DFT results

r2SCAN+U gives TlMnF4 (C2/c) a S_vib(50 K) of 33.0 J/(mol K), a S_vib(100 K) of 75.0 J/(mol K), a S_vib(200 K) of 142.2 J/(mol K), a S_vib(298 K) of 190.8 J/(mol K), a S_vib(600 K) of 287.4 J/(mol K) and a S_vib(1000 K) of 361.8 J/(mol K). r²SCAN gives TlMnZrS3 (Cmcm) an energy above hull (E_hull) of 47 meV atom⁻¹, an E_coh of 4.56 eV/atom, a DOS at the Fermi level of 0.25 per eV per atom, a γ_bare of 3.48 mJ/(mol K²), a crystallographic density D_x of 5.51 g/cm3 and a SOC-corrected formation energy of -1.224 eV/atom. r²SCAN gives La2OSe2 (P2_1/c) a S_vib(50 K) of 21.5 J/(mol K), a S_vib(100 K) of 65.5 J/(mol K), a S_vib(200 K) of 133.0 J/(mol K), a S_vib(298 K) of 178.5 J/(mol K), a S_vib(600 K) of 262.5 J/(mol K) and a S_vib(1000 K) of 325.5 J/(mol K). r²SCAN gives BaMgPtGa2 (Imm2) an energy above hull (E_hull) of 77 meV atom⁻¹, an E_coh of 3.68 eV/atom, a DOS at the Fermi level of 0.41 per eV per atom, a γ_bare of 4.85 mJ/(mol K²), a crystallographic density D_x of 7.25 g/cm3 and a SOC-corrected formation energy of -0.641 eV/atom. r²SCAN predicts that TaNbS (P4/nmm) has an energy above hull (E_hull) of 9 meV atom⁻¹, an E_coh of 6.55 eV/atom, a DOS at the Fermi level of 0.64 per eV per atom, a γ_bare of 4.50 mJ/(mol K²), a crystallographic density D_x of 9.79 g/cm3 and a SOC-corrected formation energy of -0.770 eV/atom. r²SCAN predicts that Heusler Ni2ZnGe has an isochoric heat capacity C_V at T = 50 K of 31.2 J/(mol K), an isochoric heat capacity C_V at T = 100 K of 66.4 J/(mol K), an isochoric heat capacity C_V at T = 200 K of 89.2 J/(mol K), an isochoric heat capacity C_V at T = 298 K of 94.8 J/(mol K), an isochoric heat capacity C_V at T = 600 K of 98.4 J/(mol K) and an isochoric heat capacity C_V at T = 1000 K of 99.2 J/(mol K). r²SCAN predicts that SrAgF4 (C2/m) has an isochoric heat capacity C_V at T = 50 K of 33.6 J/(mol K), an isochoric heat capacity C_V at T = 100 K of 76.2 J/(mol K), an isochoric heat capacity C_V at T = 200 K of 118.8 J/(mol K), an isochoric heat capacity C_V at T = 298 K of 133.8 J/(mol K), an isochoric heat capacity C_V at T = 600 K of 145.2 J/(mol K) and an isochoric heat capacity C_V at T = 1000 K of 148.2 J/(mol K). In experiments on MgF2 (rutile, P42/mnm), the standard entropy is 57.2 J/(mol K) (298 K). a learned potential, harmonic, on a structure that the potential relaxed and DFT didn't gives α-PbO2-type magnesium fluoride (MgF2) an upper-to-lower edge frequency ratio of the lowest phonon band gap (machine-learning potential, 1 if no gap) of 1, an E_ZP (ML potential) of 62.3 meV atom⁻¹ and a vibrational entropy at 298 K by a learned potential of 54.0 J/(mol K). r²SCAN gives Ca13Pt2 (P-1) an energy above hull (E_hull) of 9 meV atom⁻¹, an E_coh of 2.90 eV/atom, a DOS at the Fermi level of 0.87 per eV per atom, a γ_bare of 30.6 mJ/(mol K²), a crystallographic density D_x of 2.60 g/cm3 and a SOC-corrected formation energy of -0.322 eV/atom. r²SCAN gives VMnCo2 (P4/mmm) an energy above hull (E_hull) of 150 meV atom⁻¹, an E_coh of 4.40 eV/atom, a DOS at the Fermi level of 0.51 per eV per atom, a γ_bare of 4.80 mJ/(mol K²) and a crystallographic density D_x of 7.83 g/cm3. r²SCAN predicts that DyCuGe (P6_3mc) has an energy above hull (E_hull) of 0.0 meV atom⁻¹, a DOS at the Fermi level of 0.15 per eV per atom, a γ_bare of 1.08 mJ/(mol K²) and a crystallographic density D_x of 8.84 g/cm3. r²SCAN predicts that CaNbIr (P4/nmm) has an energy above hull (E_hull) of 16 meV atom⁻¹, an E_coh of 5.67 eV/atom, a DOS at the Fermi level of 0.70 per eV per atom, a γ_bare of 4.95 mJ/(mol K²), a crystallographic density D_x of 7.69 g/cm3 and a SOC-corrected formation energy of -0.456 eV/atom. PBEsol+DMFT gives Ti3RhCo4Ir4 (P2/m) an electronic specific-heat coefficient γ of 48.79 mJ/(mol K²). r²SCAN gives Fe2Ni5Rh4 (C2/m) an energy above hull (E_hull) of 57 meV atom⁻¹, an E_coh of 4.98 eV/atom, a DOS at the Fermi level of 0.83 per eV per atom, a γ_bare of 21.6 mJ/(mol K²) and a crystallographic density D_x of 10.1 g/cm3. PBEsol+DMFT gives HfTi4MoSi4 (P4/m) an electronic specific-heat coefficient γ of 12.51 mJ/(mol K²). r2SCAN, harmonic predicts that cubic zirconium oxysulfide (ZrOS) has a first phonon band gap edge ratio from r2SCAN (upper/lower, 1 when there is no gap) of 1.34, a r2SCAN ZPE of 56.2 meV atom⁻¹ and a phonon entropy at 298 K calculated with r2SCAN of 63.3 J/(mol K).